DFT results

Calculations on Ag2AlF6 (silver aluminum fluoride) in P21/c with r2SCAN yield a silver 4d density of states at the Fermi energy per eV per silver atom of 0.58, an aluminum 3p density of states at the Fermi energy per eV per aluminum atom of 0.006 and a fluorine 2p density of states at the Fermi energy per eV per fluorine atom of 0.078. With r2SCAN, we obtain for Mn2Pt5Ga in Pbam a manganese 3d density of states at the Fermi energy per eV per manganese atom of 0.20, a platinum 5d density of states at the Fermi energy per eV per platinum atom of 0.35, a gallium 4s density of states at the Fermi energy per eV per gallium atom of 0.034 and a gallium 4p density of states at the Fermi energy per eV per gallium atom of 0.24. Calculations on Mg2RhIn5 intermetallic in Cmcm with r2SCAN yield a rhodium 4d density of states at the Fermi energy per eV per rhodium atom of 0.38, an indium 5s density of states at the Fermi energy per eV per indium atom of 0.089 and an indium 5p density of states at the Fermi energy per eV per indium atom of 0.33. With r2SCAN, we obtain for Sr6Ag2In in Immm a strontium 4d density of states at the Fermi energy per eV per strontium atom of 0.62, a silver 4d density of states at the Fermi energy per eV per silver atom of 0.027, an indium 5s density of states at the Fermi energy per eV per indium atom of 0.017 and an indium 5p density of states at the Fermi energy per eV per indium atom of 1.08. With r2SCAN, we obtain for NbRuGe (niobium ruthenium germanide) in Ima2 a niobium 4d density of states at the Fermi energy per eV per niobium atom of 0.92, a ruthenium 4d density of states at the Fermi energy per eV per ruthenium atom of 0.70, a germanium 4s density of states at the Fermi energy per eV per germanium atom of 0.013 and a germanium 4p density of states at the Fermi energy per eV per germanium atom of 0.11. With r2SCAN, we obtain for Y2Fe5Co12 intermetallic in R-3m an yttrium 4d density of states at the Fermi energy per eV per yttrium atom of 0.45, an iron 3d density of states at the Fermi energy per eV per iron atom of 0.51 and a cobalt 3d density of states at the Fermi energy per eV per cobalt atom of 0.83. With r2SCAN, we obtain for Ni14ZnGa intermetallic in Amm2 a nickel 3d density of states at the Fermi energy per eV per nickel atom of 1.07, a zinc 3d density of states at the Fermi energy per eV per zinc atom of 0.013, a gallium 4s density of states at the Fermi energy per eV per gallium atom of 0.067 and a gallium 4p density of states at the Fermi energy per eV per gallium atom of 0.23. Calculations on CrCoRh4Ga2 intermetallic in P4/mmm with r2SCAN yield a chromium 3d density of states at the Fermi energy per eV per chromium atom of 1.06, a cobalt 3d density of states at the Fermi energy per eV per cobalt atom of 0.21, a rhodium 4d density of states at the Fermi energy per eV per rhodium atom of 0.40, a gallium 4s density of states at the Fermi energy per eV per gallium atom of 0.009 and a gallium 4p density of states at the Fermi energy per eV per gallium atom of 0.080. Calculations on LaNiAuGa2 intermetallic in P4/nmm with r2SCAN yield a lanthanum 5d density of states at the Fermi energy per eV per lanthanum atom of 0.87, a lanthanum 4f density of states at the Fermi energy per eV per lanthanum atom of 0.077, a nickel 3d density of states at the Fermi energy per eV per nickel atom of 0.51, a gold 5d density of states at the Fermi energy per eV per gold atom of 0.13, a gallium 4s density of states at the Fermi energy per eV per gallium atom of 0.032 and a gallium 4p density of states at the Fermi energy per eV per gallium atom of 0.59. Calculations on TaRu3 in I4/mmm with r2SCAN yield a tantalum 5d density of states at the Fermi energy per eV per tantalum atom of 0.44 and a ruthenium 4d density of states at the Fermi energy per eV per ruthenium atom of 1.02. With r2SCAN+U, we obtain for Ba2CoRhO6 (barium cobalt rhodium oxide) in I4/mmm a barium 5d density of states at the Fermi energy per eV per barium atom of 0.049, a cobalt 3d density of states at the Fermi energy per eV per cobalt atom of 0.21, a rhodium 4d density of states at the Fermi energy per eV per rhodium atom of 1.04 and an oxygen 2p density of states at the Fermi energy per eV per oxygen atom of 0.21. Calculations on VNiSb (vanadium nickel antimonide) in P4/nmm with r2SCAN yield a vanadium 3d density of states at the Fermi energy per eV per vanadium atom of 0.61, a nickel 3d density of states at the Fermi energy per eV per nickel atom of 0.53, an antimony 5s density of states at the Fermi energy per eV per antimony atom of 0.032 and an antimony 5p density of states at the Fermi energy per eV per antimony atom of 0.27. With r2SCAN, we obtain for YMg14Fe intermetallic in Amm2 an yttrium 4d density of states at the Fermi energy per eV per yttrium atom of 1.60 and an iron 3d density of states at the Fermi energy per eV per iron atom of 0.85. Calculations on cubic O3PbV in Pm-3m with r2SCAN+U yield a lead 6s density of states at the Fermi energy per eV per lead atom of 0.004, a lead 6p density of states at the Fermi energy per eV per lead atom of 0.052, a vanadium 3d density of states at the Fermi energy per eV per vanadium atom of 1.06 and an oxygen 2p density of states at the Fermi energy per eV per oxygen atom of 0.12. Calculations on NSe2Ti6 in C2/m with r2SCAN yield a titanium 3d density of states at the Fermi energy per eV per titanium atom of 0.73, a nitrogen 2p density of states at the Fermi energy per eV per nitrogen atom of 0.026 and a selenium 4p density of states at the Fermi energy per eV per selenium atom of 0.035. Calculations on Fe6RhIr intermetallic in P4/mmm with r2SCAN yield an iron 3d density of states at the Fermi energy per eV per iron atom of 0.28, a rhodium 4d density of states at the Fermi energy per eV per rhodium atom of 0.16 and an iridium 5d density of states at the Fermi energy per eV per iridium atom of 0.22. With r2SCAN, we obtain for ScMgCo intermetallic in Cmcm a scandium 3d density of states at the Fermi energy per eV per scandium atom of 0.61 and a cobalt 3d density of states at the Fermi energy per eV per cobalt atom of 0.40. Calculations on As3Hf2Si in P-4m2 with r2SCAN yield a hafnium 5d density of states at the Fermi energy per eV per hafnium atom of 0.29, a silicon 3p density of states at the Fermi energy per eV per silicon atom of 0.17, an arsenic 4s density of states at the Fermi energy per eV per arsenic atom of 0.020 and an arsenic 4p density of states at the Fermi energy per eV per arsenic atom of 0.23. Calculations on ScNiZn intermetallic in Pnma with r2SCAN yield a scandium 3d density of states at the Fermi energy per eV per scandium atom of 0.65, a nickel 3d density of states at the Fermi energy per eV per nickel atom of 0.32 and a zinc 3d density of states at the Fermi energy per eV per zinc atom of 0.009. Calculations on Ba2Ga2Al3 intermetallic in C2/m with r2SCAN yield a barium 5d density of states at the Fermi energy per eV per barium atom of 0.46, a gallium 4s density of states at the Fermi energy per eV per gallium atom of 0.023, a gallium 4p density of states at the Fermi energy per eV per gallium atom of 0.38 and an aluminum 3p density of states at the Fermi energy per eV per aluminum atom of 0.29. With r2SCAN, we obtain for PdTe (palladium telluride) in Imm2 a palladium 4d density of states at the Fermi energy per eV per palladium atom of 0.39, a tellurium 5s density of states at the Fermi energy per eV per tellurium atom of 0.032 and a tellurium 5p density of states at the Fermi energy per eV per tellurium atom of 0.61. Calculations on MgAu5Zn in P4/mmm with r2SCAN yield a gold 5d density of states at the Fermi energy per eV per gold atom of 0.083 and a zinc 3d density of states at the Fermi energy per eV per zinc atom of 0.013. Calculations on Hf4O (hafnium oxide) in Cmce with r2SCAN yield a hafnium 5d density of states at the Fermi energy per eV per hafnium atom of 0.48 and an oxygen 2p density of states at the Fermi energy per eV per oxygen atom of 0.026. Calculations on BaNiIrSi2 (barium nickel iridium silicide) in I-4m2 with r2SCAN yield a barium 5d density of states at the Fermi energy per eV per barium atom of 0.35, a nickel 3d density of states at the Fermi energy per eV per nickel atom of 0.59, an iridium 5d density of states at the Fermi energy per eV per iridium atom of 0.47 and a silicon 3p density of states at the Fermi energy per eV per silicon atom of 0.36.